{"formula": "Er3ONS2", "sg": "C2/m", "xc": "DFT-r2SCAN", "formation enthalpy [eV atom⁻¹]": -2.74}
{"formula": "CuSe3TlZr", "sg": "Cmcm", "xc": "r2SCAN+rVV10", "formation enthalpy [eV atom⁻¹]": -1.03}